According to PBEsol, rhombohedral SbInF6 [R-3] has a shear modulus (Hill average) of 13.00 GPa, a Young's modulus (Hill average) of 25.83 GPa, an elastic constant C11 of 23.93 GPa, an elastic constant C12 of -10.85 GPa and an elastic constant C13 of 8.48 GPa.
At the PET-MAD-S 1.6 (machine-learned potential) level, La2Au2Cu3Pt [Cm] shows a shear modulus (Hill average) of 25.33 GPa, a Young's modulus (Hill average) of 69.24 GPa, a highest zone-centre vibration of the computed cell of 193.7 cm⁻¹, an energy of mixing from LaAuCu2 and LaAuPt2 in the Cmcm structure of -44.28 meV/atom, a Poisson's ratio (Hill average) of 0.367 and a longitudinal speed of sound in a polycrystal of 3.286 km/s.
According to PET-OMat-S (machine-learned potential), monoclinic hafnium niobium titanium carbide HfNbTi2C4 [P2/m] has a shear modulus (Hill average) of 173.1 GPa, a Young's modulus (Hill average) of 422.3 GPa, a Poisson's ratio (Hill average) of 0.220, a longitudinal speed of sound in a polycrystal of 7.876 km/s, a transverse speed of sound in a polycrystal of 4.720 km/s and an elastic Debye temperature of 697.1 K.
At the SevenNet-l3i5 (machine-learned potential) level, monoclinic ruthenium nickel silicide Ru4NiSi5 [C2/m] shows a shear modulus (Hill average) of 67.34 GPa, a Young's modulus (Hill average) of 187.3 GPa, a Poisson's ratio (Hill average) of 0.391, a longitudinal speed of sound in a polycrystal of 6.865 km/s, a transverse speed of sound in a polycrystal of 2.907 km/s and an elastic Debye temperature of 420.8 K.
According to PET-OMat-S (machine-learned potential), tetragonal intermetallic Fe5Pt2PdNi2 [P4mm] has a shear modulus (Hill average) of 103.3 GPa, a Young's modulus (Hill average) of 258.5 GPa, an elastic constant C11 of 355.6 GPa, an elastic constant C12 of 44.65 GPa, an elastic constant C13 of 125.2 GPa and an elastic constant C33 of 255.1 GPa.
At the PBEsol level, orthorhombic In2Ga3As3Sb2 [Imm2] shows a shear modulus (Hill average) of 29.80 GPa, a Young's modulus (Hill average) of 75.76 GPa, a Poisson's ratio (Hill average) of 0.271, a Vickers hardness (empirical estimate) of 4.499 GPa, a longitudinal speed of sound in a polycrystal of 4.133 km/s and a transverse speed of sound in a polycrystal of 2.315 km/s.
At the MACE-MPA-0 (machine-learned potential) level, cubic intermetallic RuPdGa2 [Fm-3m] shows a shear modulus (Hill average) of 50.49 GPa, a Young's modulus (Hill average) of 138.4 GPa, an elastic constant C11 of 227.2 GPa, an elastic constant C12 of 153.3 GPa, an elastic constant C44 of 62.22 GPa and a Poisson's ratio (Hill average) of 0.370.
At the PET-OMAD-S+D3(BJ) (machine-learned potential) level, monoclinic InSb3Se2Te4 [Pm] shows a shear modulus (Hill average) of 22.22 GPa, a Young's modulus (Hill average) of 57.99 GPa, a highest zone-centre vibration of the computed cell of 180.4 cm⁻¹ and a Poisson's ratio (Hill average) of 0.305.
At the PET-OMAD-S+D3(BJ) (machine-learned potential) level, trigonal Rb3Cl2Br [P-3m1] shows a shear modulus (Hill average) of 8.54 GPa, a Young's modulus (Hill average) of 22.15 GPa, an elastic constant C11 of 29.48 GPa, an elastic constant C12 of 9.91 GPa, an elastic constant C13 of 15.43 GPa and an elastic constant C33 of 23.57 GPa.
According to PET-OMat-S (machine-learned potential), tetragonal magnesium zinc telluride Mg4ZnTe5 [I-4m2] has a shear modulus (Hill average) of 13.15 GPa, a Young's modulus (Hill average) of 35.12 GPa, an elastic constant C11 of 57.04 GPa, an elastic constant C12 of 20.09 GPa, an elastic constant C13 of 29.74 GPa and an elastic constant C33 of 47.06 GPa.
According to LDA, orthorhombic potassium thallium chloride K2TlCl3 [Immm] has a shear modulus (Hill average) of 10.68 GPa, a Young's modulus (Hill average) of 28.27 GPa, a Poisson's ratio (Hill average) of 0.324, a longitudinal speed of sound in a polycrystal of 3.312 km/s and a transverse speed of sound in a polycrystal of 1.692 km/s.
At the PET-OMAD-S (machine-learned potential) level, ZnCd3Ta2Pd18 [I4mm] shows a shear modulus (Hill average) of 62.46 GPa, a Young's modulus (Hill average) of 167.3 GPa, an elastic constant C11 of 287.5 GPa, an elastic constant C12 of 94.30 GPa, an elastic constant C13 of 146.7 GPa and an elastic constant C33 of 214.5 GPa.
According to PET-MAD-S 1.6 (machine-learned potential), tetragonal beryllium mercury tin arsenide BeHgSn2As4 [I-4] has a shear modulus (Hill average) of 31.53 GPa, a Young's modulus (Hill average) of 80.50 GPa, an elastic constant C11 of 86.90 GPa, an elastic constant C12 of 45.56 GPa, an elastic constant C13 of 46.44 GPa and an elastic constant C33 of 89.58 GPa.
At the PET-OMat-S+D3(BJ) (machine-learned potential) level, tetragonal MgB2S4 [I4/m] shows a shear modulus (Hill average) of 26.49 GPa, a Young's modulus (Hill average) of 66.89 GPa, an elastic constant C11 of 71.86 GPa, an elastic constant C12 of 33.26 GPa, an elastic constant C13 of 14.22 GPa and an elastic constant C33 of 172.8 GPa.
According to PET-OMat-S (machine-learned potential), CsRbZn2As2 [P-3m1] has a shear modulus (Hill average) of 17.23 GPa, a Young's modulus (Hill average) of 42.60 GPa, an elastic constant C11 of 71.64 GPa, an elastic constant C12 of 19.00 GPa, an elastic constant C13 of 9.10 GPa and an elastic constant C33 of 38.66 GPa.
According to MACE-MPA-0 (machine-learned potential), tetragonal magnesium platinum silicide MgPt6Si [P4/mmm] has a shear modulus (Hill average) of 66.99 GPa, a Young's modulus (Hill average) of 181.6 GPa, an elastic constant C11 of 256.3 GPa, an elastic constant C12 of 187.1 GPa, an elastic constant C13 of 179.1 GPa and an elastic constant C33 of 280.4 GPa.
At the LDA level, PCl3 [P-1] shows a shear modulus (Hill average) of 5.03 GPa, a Young's modulus (Hill average) of 13.20 GPa and a Poisson's ratio (Hill average) of 0.312.
According to rVV10, Ge2SnS3Se3 [P3m1] has a shear modulus (Hill average) of 16.84 GPa, a Young's modulus (Hill average) of 43.84 GPa, an elastic constant C11 of 104.0 GPa, an elastic constant C12 of 38.91 GPa, an elastic constant C13 of 19.86 GPa and an elastic constant C33 of 31.82 GPa.
At the SevenNet-0 (machine-learned potential) level, rhombohedral intermetallic Ta3Nb3Pt2 [R32] shows a shear modulus (Hill average) of 37.33 GPa, a Young's modulus (Hill average) of 105.5 GPa, an elastic constant C11 of 248.2 GPa, an elastic constant C12 of 172.1 GPa, an elastic constant C13 of 182.1 GPa and an elastic constant C33 of 237.2 GPa.
At the SevenNet-0 (machine-learned potential) level, rhombohedral SbGaBr6 [R-3] shows a shear modulus (Hill average) of 11.13 GPa, a Young's modulus (Hill average) of 25.88 GPa, an elastic constant C11 of 22.52 GPa, an elastic constant C12 of 0.44 GPa, an elastic constant C13 of 10.34 GPa and an elastic constant C33 of 39.98 GPa.
According to PBEsol, tetragonal hafnium zirconium oxide HfZr3O8 [I-42m] has a shear modulus (Hill average) of 75.82 GPa, a Young's modulus (Hill average) of 201.3 GPa, a highest zone-centre vibration of the computed cell of 694.6 cm⁻¹, an energy of mixing from HfO2 and ZrO2 in the P42/nmc structure of 0.654 meV/atom, a Poisson's ratio (Hill average) of 0.328 and a longitudinal speed of sound in a polycrystal of 6.370 km/s.
At the MACE-MPA-0 (machine-learned potential) level, orthorhombic barium carbide Ba2C3 [Pnnm] (remark: doubtful) shows a shear modulus (Hill average) of 13.46 GPa, a Young's modulus (Hill average) of 36.24 GPa, a Poisson's ratio (Hill average) of 0.346, a longitudinal speed of sound in a polycrystal of 3.595 km/s, a transverse speed of sound in a polycrystal of 1.742 km/s and an elastic Debye temperature of 204.2 K.
According to PET-OMAD-S (machine-learned potential), trigonal Ga2BP3 [P3m1] has a shear modulus (Hill average) of 57.08 GPa, a Young's modulus (Hill average) of 143.3 GPa, an elastic constant C11 of 170.2 GPa, an elastic constant C12 of 58.06 GPa, an elastic constant C13 of 51.30 GPa and an elastic constant C33 of 220.2 GPa.
According to SevenNet-l3i5 (machine-learned potential), tetragonal intermetallic BaSr4La4 [I4/mmm] has a shear modulus (Hill average) of 4.31 GPa, a Young's modulus (Hill average) of 12.10 GPa, an elastic constant C11 of 28.58 GPa, an elastic constant C12 of 13.07 GPa, an elastic constant C13 of 19.54 GPa and an elastic constant C33 of 24.79 GPa.